compound	space group	theory	remark	structural energy difference relative to the I4/mmm form [meV/atom]
rhombohedral NbNi3	R-3m, no. 166	LAK	doubtful: it includes the strain energy of another functional's geometry	33.36
hexagonal SnTe	P63/mmc, no. 194	LDA	doubtful: it includes the strain energy of another functional's geometry	-22.99